Simulation summary

- CrFMg$_3$O$_4$ (I4/mcm, No. 140): PBE+U net magnetic moment 0.00 μB/formula unit
- Al$_4$La$_3$Ni$_4$ (I$\bar{4}$3m, No. 217): DFT-r2SCAN net magnetic moment 1.26 μB/formula unit
- stannous chlorofluoride (SnClF) (P4/nmm, No. 129): DFT-PBEsol net magnetic moment 0.00 μB/formula unit
- lithium titanyl arsenate (LiTiO(AsO$_4$)) (Aem2, No. 39): DFT-r2SCAN net magnetic moment 0.00 μB/formula unit
- ReZr$_8$ (C2/m, No. 12): DFT-r2SCAN net magnetic moment 0.00 μB/formula unit
- AlFeHfMo (P4mm, No. 99): mBEEF (remark: another spin order may be lower) net magnetic moment 1.53 μB/formula unit
- Al$_3$Ti$_{12}$Zn (P4/mmm, No. 123): DFT-r2SCAN net magnetic moment 0.00 μB/formula unit
- AcB$_2$Ir$_2$ (P6$_2$22, No. 180): DFT-PBE net magnetic moment 0.00 μB/formula unit
- PrZn$_2$ (P6/mmm, No. 191): DFT-PBE (remark: 4f moments left out) net magnetic moment 0.00 μB/formula unit
- mercury(II) sulfate (HgSO$_4$) (Cmcm, No. 63): r2SCAN+rVV10 net magnetic moment 0.00 μB/formula unit
- O$_6$TeY$_2$ (P321, No. 150): DFT-r2SCAN net magnetic moment 0.00 μB/formula unit
- Cu$_4$NaSb (F$\bar{4}$3m, No. 216): DFT-PBEsol net magnetic moment 0.00 μB/formula unit
- Al$_2$Mn$_3$O$_{12}$Si$_3$ garnet: r2SCAN0 (remark: in its own antiferromagnetic order) net magnetic moment 0.00 μB/formula unit
- TlCdCrF6 (P312): rSCAN (remark: another spin order may be lower) net magnetic moment 3.00 μB/formula unit
- YSc3Rh (Pbcm): DFT-PBE net magnetic moment 0.70 μB/formula unit
- CuFePd$_2$ (P4/mmm, No. 123): DFT (LDA) (remark: other calculations of this phase find no net moment) net magnetic moment 3.38 μB/formula unit